Computed values

MoMnFeAl (P4mm) (+3.6% biaxial strain in the (100) plane) was studied in MACE-MPA-0 (machine-learned potential), where its lowest optical-branch frequency at the BZ center (negative for an imaginary mode) equals 122.0 cm⁻¹.

Within DFT (r2SCAN), Ir4PdB4 (P-1) is found to have a shear modulus G of 64.6 GPa, an elastic modulus of 177 GPa, a Poisson ratio of 0.37, a D_calc of 13.3 g/cm^3, a bulk modulus B of 215 GPa and a universal anisotropy index (5G_V/GR + KV/KR − 6) of 1.9.

CuAuO2 (copper gold oxide) (P63/mmc, #194) was studied in DFT (r2SCAN), where its unscreened Drude ħω_p equals 3.41 eV, its lowest principal unscreened plasma frequency equals 2.77 eV, its lowest bulk plasmon energy equals 1.55 eV, its extent of the optically clear region above the plasmon energy equals 0.00 eV, its solar energy absorption of an opaque layer equals 57 % and its daylight transmission at 10 nm thickness equals 49 %.

SrMg2Au2Ge2 (strontium magnesium gold germanide) (R-3m, #166) was studied in DFT (r2SCAN), where its Im ε_inter at ħω = 0.5 eV equals 14, its Im ε_inter at ħω = 0.75 eV equals 18, its Im ε_inter at ħω = 1 eV equals 17, its Im ε_inter at ħω = 1.25 eV equals 15, its Im ε_inter at ħω = 1.5 eV equals 12 and its Im ε_inter at ħω = 2 eV equals 10.

Sc2P3N7 (P-421m) was studied in DFT (r2SCAN), where its ordinary refractive index equals 2.315 and its refractive index for polarisation parallel to the c-axis equals 2.391.

Within DFT (r2SCAN), Mo2ReIr intermetallic (P21/m, #11) (without spin polarization) is found to have a D_calc of 15.68 g/cm^3, a cohesive energy of the solid of 6.47 eV atom⁻¹ and a total DOS at the Fermi energy of 0.636 per eV per atom.

LaZrNi2 intermetallic (P4/mmm, #123) was studied in DFT (r2SCAN), where its magnitude of e²qQ/h at the Zr site equals 36.5 MHz, its highest-frequency Zr NQR line equals 10.9 MHz, its electric field gradient Vzz at Ni equals -3.73 ×10²¹ V/m², its asymmetry parameter η of the Ni EFG tensor equals 0.00, its magnitude of e²qQ/h at the Ni site equals 14.6 MHz and its highest-frequency Ni NQR line equals 7.30 MHz.

Within DFT (r2SCAN), Ti3O3N2 (Cm, #8) (remark: signs depend on the cell's orientation) is found to have a second-harmonic generation coefficient d13 of 13.5 pm/V, a second-harmonic generation coefficient d32 of -11.9 pm/V, a second-harmonic generation coefficient d12 of -10.5 pm/V, a second-harmonic generation coefficient d33 of 2.91 pm/V, a second-harmonic generation coefficient d31 of -1.41 pm/V and a second-harmonic generation coefficient d11 of -1.30 pm/V.

MnFe2Zn (P4/mmm) was studied in DFT (r2SCAN), where its hyperbolic bandwidth equals 0.00 eV and its absorptive part ε2 of the interband dielectric function averaged from 800 to 2500 nm equals 26.

ScCoNiSn intermetallic (F-43m, #216) was studied in DFT (r2SCAN), where its lightness in the CIE L*a*b* color space equals 77, its a* value equals 4, its colour coordinate b* equals 11 and its chroma C* equals 11.

CsKCa2Bi2 intermetallic (P4mm, #99) was studied in r²SCAN+rVV10, where its valence-band hole effective mass within the ab plane equals 2.3 m_0 and its hole effective mass along c equals 13 m_0.

a-Nb0.29Ta0.26Ti0.14Te0.31O2.275 was studied in DFT (r2SCAN) (remark: a learned potential made the glass), where its low-frequency dielectric constant equals 19.997.